Simulation summary

Within HSE06, Sc2MnSe2S2 in Cm is found to have an ε_inf of 7.18, an index of refraction of 2.68, a linear birefringence of 0.159, an optical reflectivity at photon energies below Eg of 0.208 and a high-frequency polarizability α∞ of 24.3 Å³ per formula unit.